Simulation summary

r2SCAN meta-GGA predicts that Ba2AuZn (Amm2) has an elastic constant (C44) of 10.2 GPa, an elastic constant (C55) of 10.4 GPa and an elastic constant (C66) of 5.9 GPa.

r2SCAN+rVV10 gives SrAl₂Cl₈ (P2/c, No. 13) an elastic constant (C44) of 9.2 GPa, an elastic constant (C55) of 5.2 GPa, an elastic constant (C66) of 2.4 GPa, an elastic constant (C15) of 1.6 GPa, an elastic constant (C25) of 1.1 GPa and an elastic constant (C35) of -1.9 GPa.

r2SCAN+rVV10 predicts that C₂₄H₃₀CdN₄O₁₀S₂ (C2, No. 5) has an elastic constant (C46) of 1.8 GPa.

r2SCAN meta-GGA gives GdCo₄B (P6/mmm, No. 191) an elastic constant (C11) of 242 GPa, an elastic constant (C12) of 114 GPa, an elastic constant (C13) of 106 GPa, an elastic constant (C33) of 305 GPa and an elastic constant (C44) of 76.7 GPa.

r2SCAN meta-GGA predicts that AuSiAs (C2, No. 5) has an elastic constant (C46) of -13.4 GPa.

r2SCAN+U predicts that CsCuCrF₆ (Imma, No. 74) (remark: elastically unstable) has an elastic constant (C11) of 112 GPa, an elastic constant (C12) of 40.8 GPa, an elastic constant (C13) of 33.8 GPa, an elastic constant (C22) of 124 GPa, an elastic constant (C23) of 42.8 GPa and an elastic constant (C33) of 77.6 GPa.

r2SCAN meta-GGA predicts that ZnCrTiS₄ (Imma, No. 74) has an elastic constant (C44) of 46.3 GPa, an elastic constant (C55) of 43.8 GPa and an elastic constant (C66) of 29.8 GPa.

r2SCAN meta-GGA gives ZnGeF6 (R-3) an elastic constant (C11) of 69.6 GPa, an elastic constant (C12) of -7.7 GPa, an elastic constant (C13) of 32.7 GPa, an elastic constant (C33) of 111 GPa, an elastic constant (C44) of 51.8 GPa and an elastic constant (C14) of -21.6 GPa.